Calculated properties

Ta2CaO6 (P4_2/mnm, tetragonal); DFT-r2SCAN; bulk modulus: 189 GPa
SnLi4Sb2 (R-3m, rhombohedral); DFT-r2SCAN; calculated band gap: 0.7 eV
LaCr4Se8 (R-3m); DFT-r2SCAN; mean on site force constant (La): 80 N/m; mean on site force constant (Cr): 134 N/m; mean on site force constant (Se): 108 N/m
(001) TiCu4S4 surface (I-42m, tetragonal); r2SCAN+rVV10; surface energy: 0.5 J/m²
nabimusaite (KCa12Si4O26S2F); DFT-HSE06; calculated least direct gap: 6.03 eV; calculated band gap with spin-orbit coupling: 6.01 eV
MnBiLi2S4 (P2/m, monoclinic); DFT-r2SCAN; magnetisation: 0.31 T; spin polarisation at Fermi level: 96 %
Cs3TeO4Cl (P-43m, cubic); DFT-r2SCAN; lowest optical phonon at the zone centre (negative if imaginary): 26.31 cm⁻¹
cubic Hf3N4; MS2; formation energy: -1.6 eV per atom
BaCu2Ge2O7 (Pnma); r2SCAN+U; energy above hull: 0.0 meV/atom; density: 5.19 g/cm³
Mg3CdPo4 (I-42m); r2SCAN+rVV10; formation energy: -0.6 eV per atom
ZnCd2SeTe2 (C222, orthorhombic); Stillinger-Weber (force field) (remark: doubtful: it relaxed to a cell whose proportions differ from the given one's by over 8%); lowest optical phonon at the zone centre (negative if imaginary): -45.13 cm⁻¹
AlGa2CuIr2Ti3 (Amm2, orthorhombic), Ir-193 Moessbauer spectrometry; DFT-r2SCAN; isomer shift against Ir metal (Ir): 1.14 mm/s
SnTiO4 (Cm, monoclinic), Fe at the Sn position, site 2a at 0.68 0 0.65, in the growth that favours it most; r2SCAN with HSE06 band edges (remark: further charges may be stable); formation energy with Fermi level at valence band top (charge +1): -0.05 eV; formation energy with Fermi level at valence band top (charge 0): 1.15 eV; formation energy with Fermi level at valence band top (charge -1): 2.47 eV; formation energy with Fermi level at valence band top (charge -2): 5.48 eV
IrTi2B2 (P4/mbm, tetragonal); DFT-r2SCAN; colour CIELAB (L*): 77; colour CIELAB (a*): 6; colour CIELAB (b*): 6; colour CIELAB (C*): 9
C3H3NOS2 (P21/c); r2SCAN+rVV10; elastic constant (C46): 4.4 GPa
NiY2BC2 (P4/nmm, tetragonal); DFT-r2SCAN; bulk modulus: 147 GPa
ZrAgBr6 (C2/m, monoclinic); r2SCAN+rVV10; electron mass (at 4° from [101]): 1.1 m_e; electron mass (along b): 4.9 m_e; electron mass (at 5° from [10−1]): 21 m_e
Hg3AsSe4I (P6_3mc, hexagonal); r2SCAN and r2SCAN+rVV10; electronic permittivity: 8.32; ionic permittivity: 8.01; refractive index: 2.88; birefringence: 0.543; reflectance below the gap: 0.235; electronic polarisability: 44.0 Å³ per formula unit
GaZn2AgSe4 (Pm, monoclinic), holes; r2SCAN+SOC (remark: The undoped crystal's own electrons and holes change the coefficient by 10 μV/K or more up to 10¹⁹ per cm³ at 300 K, up to 10²⁰ at 600 K and up to 10²⁰ at 900 K, and the second set's often at heavier doping and lower temperature too. Those values, of which some even have their sign reversed, hang on the gap, and on giving electrons and holes the same relaxation time. r2SCAN usually makes a gap too narrow. HSE06 gives these bands a gap of 0.53 eV); Seebeck coefficient at 600 K (doping 1e+18 per cm³): -52 μV/K; Seebeck coefficient at 600 K (doping 1e+19 per cm³): 21 μV/K; Seebeck coefficient at 600 K (doping 1e+20 per cm³): 172 μV/K; Seebeck coefficient at 600 K (doping 1e+21 per cm³): 66 μV/K
tetragonal CuInSe2 (110)/cubic CdS (110) stack; r2SCAN+rVV10 with dielectric-dependent hybrid r2SCAN band edges; valence offset (film less substrate): 1.44 eV; vs measured: the interface of CdS with CuInSe2: valence band offset = 0.79 eV (in size, (001) face, CdS on decapped CuInSe2(001), photoemission)
Pm-3m PaIr3(100) on Pm-3m BaZrO3(100); r2SCAN+rVV10 (remark: this method failed a lab check: work of separation); work of separation: 2.54 J/m²
cubic GaN (110)/cubic Dy2O3 (110) stack; r2SCAN+rVV10 with HSE06 band edges (remark: 4f levels left out); valence offset (film less substrate): 1.55 eV; conduction offset (film less substrate): -0.93 eV
Cr3Fe2Ag3Li4O16 (R3m, rhombohedral); r2SCAN+U; magnetic moment: 0.0 μB per atom
Ag2CdGeS2Te2 (Fmm2); DFT-r2SCAN; lowest optical phonon at the zone centre (negative if imaginary): 21.02 cm⁻¹
Ca2MgCu (Cmcm); DFT-r2SCAN; formation energy: 0.0 eV per atom
(110) SnK2Te3 surface (C2/m, monoclinic); DFT-r2SCAN; surface energy: 0.1 J/m²
OsMoKO6 (P312, trigonal); DFT-HSE06; calculated band gap: 1.3 eV
amorphous Ti67Si13Y13Ta7 oxide; r2SCAN+rVV10 (remark: a learned potential made the glass); density: 4.253 g/cm³; Young's modulus: 107.180 GPa; mean coordination of the cations: 5.537; mean bond length: 1.977 Å; formation energy: -3.303 eV/atom
AlPd4Mn (C2/m, monoclinic); DFT-r2SCAN; plasma frequency: 4.85 eV; rms Fermi velocity: 6.53 ×10⁵ m/s; resistivity times mean free path: 14.4 ×10⁻¹⁶ Ω m²; lowest plasma frequency: 4.47 eV; highest plasma frequency: 5.17 eV; resistivity times mean free path along best axis: 12.3 ×10⁻¹⁶ Ω m²
(001) RhV4 surface (C2/m, monoclinic); DFT-r2SCAN; surface energy: 3.0 J/m²
SrBiF7 (P21/m); DFT-HSE06; calculated least direct gap: 4.25 eV; calculated band gap with spin-orbit coupling: 4.29 eV; calculated least direct gap with spin-orbit coupling: 4.29 eV
Nb2BaO6 (C2/m, monoclinic), -0.8% uniaxial strain along [001]; DFT-HSE06 (remark: without LO-TO splitting); highest zone-center phonon: 877 cm⁻¹